When 1T-PtSe2 (space group P-3m1, #164) is calculated with r²SCAN+rVV10, the total spin moment is 0.00 μB/formula unit.
We ran r²SCAN+rVV10 on cubic inverse perovskite Ca3SiO and found that its magnetic moment is 0.00 μB per formula unit.
When La2Pd3O9 (space group I23) is calculated with r2SCAN meta-GGA, the M_tot is 0.00 μB per formula unit.
We ran DFT (PBEsol) on Fe3NiSi4 (iron nickel silicide) (space group R3, #146) and found that its M_tot is 1.98 μB per formula unit.